{"compound": "TiZnAs2O6", "space_group": "Cm, monoclinic", "method": "DFT-r2SCAN", "remark": "signs depend on the cell's orientation", "linear EO (Pockels) coefficient r23 [pm/V]": -0.20, "linear EO (Pockels) coefficient r31 [pm/V]": 0.13, "linear EO (Pockels) coefficient r42 [pm/V]": 0.07, "linear EO (Pockels) coefficient r53 [pm/V]": 0.07}
{"compound": "Sn5Si2Ge7", "space_group": "R3m, rhombohedral", "method": "r2SCAN+SOC", "near-Fermi-level density of states (DOS, window half-width ≈ 0.4 eV) [states/eV per atom]": 0.074}
{"compound": "amorphous tin indium zinc oxide (In/(Sn+In+Zn) = 0.21, Zn/(Sn+In+Zn) = 0.14)", "method": "r2SCAN+rVV10", "remark": "a learned potential made the glass; this method failed its lab check; its conductivities tend to be low", "Allen–Feldman κ at 100 K [W m⁻¹ K⁻¹]": 0.433, "Allen–Feldman κ at 150 K [W m⁻¹ K⁻¹]": 0.575, "Allen–Feldman κ at 200 K [W m⁻¹ K⁻¹]": 0.674, "Allen–Feldman κ at 250 K [W m⁻¹ K⁻¹]": 0.744, "Allen–Feldman κ at 400 K [W m⁻¹ K⁻¹]": 0.853, "Allen–Feldman κ at 500 K [W m⁻¹ K⁻¹]": 0.886}
{"compound": "Cu5Sc5O13", "space_group": "P1", "system": "neutral Cu vacancy, site 1a at 0.75 0.02 0.44, Cu-rich", "method": "DFT-r2SCAN", "E_f (unrelaxed) [eV]": 2.60, "ΔM_tot [μ_B]": 1}
{"compound": "SrInSn4", "space_group": "Immm", "system": "(010) surface, 14.0 Å film", "method": "MS-PBEl", "work function [eV]": 3.90}
{"compound": "SrLaMnTiO6", "space_group": "Pc", "method": "r2SCAN+U", "AFM–PM transition temperature TN [K]": 14, "MFA critical temperature Tc [K]": 24, "Weiss constant θ [K]": -9.8, "magnon band width [meV]": 5.3}
{"compound": "Fe3Ti2Si", "space_group": "P63/mmc, hexagonal", "method": "DFT-r2SCAN", "(ρλ)_max (worst transport axis) [×10⁻¹⁶ Ω m²]": 31.9, "transport spin polarization [%]": 54}
{"compound": "CaFI/In2Se3-tet van der Waals heterostructure", "method": "r2SCAN+rVV10 with HSE06 band edges", "conduction band step from In2Se3-tet to CaFI [eV]": 2.20}
{"compound": "ordered Mg0.25Cd0.75S0.5Se0.5", "space_group": "R3m, rhombohedral", "system": "+2% biaxial strain in the (0001) plane", "method": "DFT-r2SCAN", "remark": "without LO-TO splitting", "highest Γ-point phonon frequency [1/cm]": 293}
{"compound": "LaSbTe", "space_group": "Pnma", "method": "r2SCAN+rVV10", "colour parameter L*": 65, "redness (a*)": 5, "CIELAB b*": -5, "CIE 1976 a,b chroma": 7}
{"compound": "double perovskite Ba2ScNbO6", "space_group": "Fm-3m", "system": "at 16 GPa", "method": "DFT-r2SCAN", "average volume per atom [Å3/atom]": 12.9}
{"compound": "Al12Cu12Li5", "space_group": "I-43m, cubic", "method": "DFT-r2SCAN", "calculated energy gap [eV]": 0.00}